DFT results

* monoclinic Ag6SF5 [C2/m]: r2SCAN Fermi-level DOS projected onto Ag 4d orbitals (per eV per Ag atom) 0.55, Fermi-level DOS projected onto S 3p orbitals (per eV per S atom) 1.80, Fermi-level DOS projected onto F 2p orbitals (per eV per F atom) 0.20
* monoclinic P2Te2O9 [Cc], at 600 K: r2SCAN wavenumber below which modes carry 50% of the heat in a polycrystal with 100 nm grains 48 cm^-1, wavenumber below which modes carry 90% of the heat in a polycrystal with 100 nm grains 241 cm^-1
* monoclinic Sc2Sn3Sb2S12 [C2/m]: HSE06+D3 E_form -0.84 eV per atom
* monoclinic Cs2YNpS4 [P2/m]: r²SCAN+rVV10 E_hull 5 meV/atom, E_coh per atom 4.94 eV per atom, density ρ 5.06 g/cm3, energy of formation including the spin-orbit interaction -2.025 eV per atom